r2SCAN+rVV10 gives tetrasulphur dinitride (P4$_2$nm) a ΔE$_{hull}$ of 439 meV/atom, an atomization energy per atom of 3.23 eV atom⁻¹ and a crystal density of 2.23 g/cm³. Experimentally, S4N2 (phase not stated) has a density of 2.21 g/cm³.
r2SCAN predicts that Ac$_2$Mg$_6$Si$_3$ (P-62m) has a solar absorptance of an opaque sample of 44 %, a daylight transmission at 10 nm thickness of 14 %, an energy width ΔE of the hyperbolic window of 0.00 eV and an interband ε$_2$ averaged over 800–2500 nm of 21.
r2SCAN+rVV10 gives C$_{16}$H$_{20}$N$_2$ (P2$_1$/c) a shortest C–H distance of 1.08 Å and a shortest C–N distance of 1.37 Å.
r2SCAN gives La$_2$CoPtC (P4/mmm) a shortest Co–C distance of 1.81 Å, a shortest La–C distance of 2.65 Å and a shortest La–Pt distance of 3.21 Å.
MACE-MPA-0 (machine-learned potential) predicts that Nb$_5$Sn (Cmmm) has a lowest optical-branch frequency at the BZ center (negative for an imaginary mode) of 84.78 cm-1.
PBEsol gives rutile iridium(IV) oxide (ε = +3% along [001], all other strain components zero) a D(E) averaged from about 0.2 eV below to about 0.2 eV above E$_F$ of 0.489 states/eV per atom, an intraband plasma frequency ω$_p$ (isotropic average) of 3.827 eV, a Drude ħω_p (ab-plane component) of 4.081 eV, a Drude ħω_p (c-axis component) of 3.259 eV, a direction-averaged ρλ of 12.09 10⁻¹⁶ Ω m² and a basal-plane resistivity scaling figure of merit (ρ$_{0λ}$) of 11.05 10⁻¹⁶ Ω m².
r2SCAN predicts that Pd5Zn2Al (Pbam) has a palladium 4d occupation number per atom of 9.5, an occupied Pd 4d band centre relative to E$_F$ of -3.03 eV, a zinc 3d occupation number per atom of 10, an occupied Zn 3d band centre relative to E$_F$ of -7.20 eV, an aluminum 3p occupation number per atom of 2.2 and an occupied Al 3p band centre relative to E$_F$ of -3.87 eV.
r2SCAN gives YAgSnS4 (Imma) a ΔE$_{hull}$ of 21 meV/atom, an atomization energy per atom of 4.24 eV atom⁻¹, a crystal density of 4.40 g/cm³ and a SOC-corrected formation energy of -1.081 eV atom⁻¹.
r2SCAN+SOC gives Rb$_2$AcYTe$_2$S$_2$ (P2/m) a directionally averaged hole effective mass (harmonic mean) of 0.440 mₑ and an energy of mixing ΔE$_{mix}$ (reference states: Rb$_2$AcYTe$_4$ and Rb$_2$AcYS$_4$, both in space group P2/m) of 42.28 meV/atom.
r2SCAN predicts that MnNi$_4$Ir (Cmmm) has a reflectivity (450 nm) of 62 %, a reflectivity (550 nm) of 66 %, a reflectivity (633 nm) of 65 % and a reflectivity (650 nm) of 65 %.
r2SCAN predicts that AuPdSn$_4$ (I-4m2) has a D(E) averaged from about 0.2 eV below to about 0.2 eV above E$_F$ of 0.421 states/eV per atom.
r2SCAN gives Cs$_2$Cd$_3$ScF$_{12}$ (R-3m) a scandium electric field gradient (V$_{zz}$) of 1.24 ×10²¹ V/m², an asymmetry parameter η of the Sc EFG tensor of 0.00, an unsigned quadrupole coupling constant (QCC) of Sc of 6.58 MHz and a highest Sc NQR frequency of 1.41 MHz.